DFT results

r²SCAN run on rock-salt americium monosulfide finished: imaginary part of the interband dielectric function at 3 eV = 3.6, imaginary part of the interband dielectric function at 5 eV = 4.2
r²SCAN run on Cu4ZnAl3 [Pmma] finished: imaginary part of the interband dielectric function at 0.5 eV = 57, imaginary part of the interband dielectric function at 0.75 eV = 28, imaginary part of the interband dielectric function at 1 eV = 16, imaginary part of the interband dielectric function at 1.25 eV = 21, imaginary part of the interband dielectric function at 1.5 eV = 35, imaginary part of the interband dielectric function at 2 eV = 39
r²SCAN run on Ru2HfY [#225] finished: imaginary part of the interband dielectric function at 0.5 eV = 18, imaginary part of the interband dielectric function at 0.75 eV = 12, imaginary part of the interband dielectric function at 1 eV = 6.1, imaginary part of the interband dielectric function at 1.25 eV = 13, imaginary part of the interband dielectric function at 1.5 eV = 22, imaginary part of the interband dielectric function at 2 eV = 16
r²SCAN run on BaAg4Sn [F-43m] finished: imaginary part of the interband dielectric function at 0.5 eV = 23, imaginary part of the interband dielectric function at 0.75 eV = 44, imaginary part of the interband dielectric function at 1 eV = 61, imaginary part of the interband dielectric function at 1.25 eV = 34, imaginary part of the interband dielectric function at 1.5 eV = 45, imaginary part of the interband dielectric function at 2 eV = 36
r²SCAN run on Al2Zn5 [#127] finished: imaginary part of the interband dielectric function at 0.5 eV = 154, imaginary part of the interband dielectric function at 0.75 eV = 89, imaginary part of the interband dielectric function at 1 eV = 66, imaginary part of the interband dielectric function at 1.25 eV = 52, imaginary part of the interband dielectric function at 1.5 eV = 52, imaginary part of the interband dielectric function at 2 eV = 24
r²SCAN run on FeCoAl2 [P4/mmm] finished: imaginary part of the interband dielectric function at 0.5 eV = 16, imaginary part of the interband dielectric function at 1 eV = 22, imaginary part of the interband dielectric function at 1.25 eV = 20, imaginary part of the interband dielectric function at 1.5 eV = 21, imaginary part of the interband dielectric function at 2 eV = 17
r²SCAN run on AuTiB [#63] finished: imaginary part of the interband dielectric function at 0.5 eV = 28, imaginary part of the interband dielectric function at 0.75 eV = 25, imaginary part of the interband dielectric function at 1 eV = 24, imaginary part of the interband dielectric function at 1.25 eV = 22, imaginary part of the interband dielectric function at 1.5 eV = 22, imaginary part of the interband dielectric function at 2 eV = 21
r²SCAN+rVV10 run on Y8SbTe4Se3 [#166] finished: imaginary part of the interband dielectric function at 3 eV = 4.2, imaginary part of the interband dielectric function at 5 eV = 8.1
r²SCAN run on SnInNb3 [#11] finished: imaginary part of the interband dielectric function at 3 eV = 20, imaginary part of the interband dielectric function at 5 eV = 12
r²SCAN run on GaPtPdLa [#164] finished: imaginary part of the interband dielectric function at 3 eV = 10, imaginary part of the interband dielectric function at 5 eV = 7.6
r²SCAN run on MnRu3Al2 [Cmmm] finished: imaginary part of the interband dielectric function at 0.5 eV = 45, imaginary part of the interband dielectric function at 0.75 eV = 49, imaginary part of the interband dielectric function at 1 eV = 41, imaginary part of the interband dielectric function at 1.25 eV = 45, imaginary part of the interband dielectric function at 1.5 eV = 22, imaginary part of the interband dielectric function at 2 eV = 16
r²SCAN+rVV10 run on In2MgBa2Sb4 [#12] finished: imaginary part of the interband dielectric function at 0.5 eV = 8.1, imaginary part of the interband dielectric function at 0.75 eV = 7.9, imaginary part of the interband dielectric function at 1 eV = 8.4, imaginary part of the interband dielectric function at 1.25 eV = 7.8, imaginary part of the interband dielectric function at 1.5 eV = 6.3, imaginary part of the interband dielectric function at 2 eV = 11